Simulation summary

Calculations on BaSe (space group #194) with CHGNet 0.3.0 (machine-learned potential) yield a cell volume V (4 atoms) of 181.8 Å³. With r2SCAN, we obtain for FeInCaF₆ (space group #149) a volume of the conventional unit cell of 157.0 Å³, a number of formula units Z of 1 and a volume per atom of 17.45 Å³. With HSE06+D3(BJ), we obtain for Ga₃AlSe₈ (space group #1) a unit cell volume of 290.7 Å³ and a number of formula units Z of 1. Calculations on PbLi₂Cl₆ (space group #163) with r2SCAN+rVV10 yield a unit-cell volume of 402.3 Å³ and a number of atoms in the cell of 18. Calculations on Si₄GeSn₃ (space group #25) with PBE yield a cell volume V of 209.2 Å³ and a number of formula units Z of 1. Calculations on K₃BF₆ (space group #225) with r2SCAN0 yield a cell volume V (Z = 4) of 540.0 Å³. Calculations on Ni₄Ti₃ (space group #148) with PET-OMAD-S (machine-learned potential) yield a volume of the unit cell (hexagonal axes) of 531.7 Å³ and a number of atoms in the cell of 42. With r2SCAN, we obtain for Sc₄BaSi₅O₁₇ (space group #11) a volume of the conventional unit cell of 650.7 Å³, a number of atoms in the cell of 54 and a volume per atom of 12.05 Å³. Calculations on Sr₄GeTe₂ (space group #122) with r2SCAN yield a unit cell volume (28 atoms) of 967.4 Å³ and a volume per atom of 34.55 Å³. With rev-vdW-DF2, we obtain for InAlS2 (space group Pnma) a cell volume V of 382.0 Å³ and a number of formula units Z of 4. Calculations on PbSnCs₂Cl₆ (space group #123) with optB88-vdW yield a unit cell volume of 352.6 Å³ and a number of formula units Z of 1. Calculations on body-centered cubic Re with PET-MAD-S 1.6 (machine-learned potential) yield a unit cell volume (2 atoms) of 29.61 Å³. Calculations on Ac4AsTe3 (space group Cmmm) with r2SCAN yield a unit cell volume of 587.0 Å³ and a number of atoms in the cell of 16. With vdW-DF, we obtain for SnS (space group #36) a conventional cell volume (Z = 4) of 234.8 Å³ and a volume per atom of 29.36 Å³. Calculations on GaAlNBi (space group #31) with r2SCAN+D3(BJ) yield a volume of the unit cell of 157.9 Å³, a number of formula units Z of 2 and a volume per atom of 19.74 Å³. With GAM, we obtain for beta-Li₃N (space group #194) a unit-cell volume of 72.41 Å³, a number of formula units Z of 2 and a volume per atom of 9.051 Å³. Calculations on V₃TiC₂As₂ (space group #8) with PBEsol yield a unit cell volume (Z = 2) of 189.4 Å³. Calculations on InAlN₂ (space group #115) with PBEsol yield a conventional cell volume of 51.08 Å³ and a number of formula units Z of 1. With r2SCAN, we obtain for PdBa₂O₄ (space group #139) a cell volume V of 218.0 Å³ and a number of formula units Z of 2. Calculations on In₃BP₂As₂ (space group #38) with PBEsol yield a unit cell volume of 364.6 Å³, a number of atoms in the cell of 16 and a volume per atom of 22.79 Å³. With HSE06, we obtain for Tl3In5S4 (space group P3m1) a unit-cell volume (12 atoms) of 342.6 Å³ and a volume per atom of 28.55 Å³. Calculations on MgSc₃C (space group #221) with r2SCAN yield a unit cell volume (5 atoms) of 97.85 Å³. With optB88-vdW, we obtain for BaGa (space group Cmcm) a conventional cell volume of 274.7 Å³ and a number of formula units Z of 4. With r2SCAN, we obtain for GaMn (space group #12) a unit cell volume of 228.8 Å³ and a number of formula units Z of 8. Calculations on WTe₂ (space group #187) with r2SCAN+rVV10 yield a unit cell volume of 84.87 Å³ and a number of atoms in the cell of 3. With MACE-MPA-0 (machine-learned potential), we obtain for CoRu₂ (space group #189) a cell volume (6 atoms) of 77.35 Å³ and a volume per atom of 12.89 Å³. Calculations on Zr2VMoGa2 (space group P-4m2) with LDA yield a volume of the conventional unit cell (Z = 1) of 99.50 Å³. Calculations on SbF₃ (space group #40) with r2SCAN yield a conventional cell volume of 263.2 Å³, a number of atoms in the cell of 16 and a volume per atom of 16.45 Å³. With HSE06, we obtain for ScHfRuFe (space group F-43m) a volume of the conventional unit cell of 253.7 Å³, a number of formula units Z of 4 and a volume per atom of 15.86 Å³. With r2SCAN, we obtain for Sn₂CdSrO₆ (space group #146) a cell volume (hexagonal axes) of 417.2 Å³ and a number of atoms in the cell of 30. With MACE-MPA-0 (machine-learned potential), we obtain for In₂Co₂Ir₂ZrHf (space group #115) a conventional cell volume of 131.8 Å³, a number of formula units Z of 1 and a volume per atom of 16.47 Å³. With SevenNet-0 (machine-learned potential), we obtain for Co6PtMn (space group P4/mmm) a unit cell volume of 92.86 Å³ and a number of formula units Z of 1.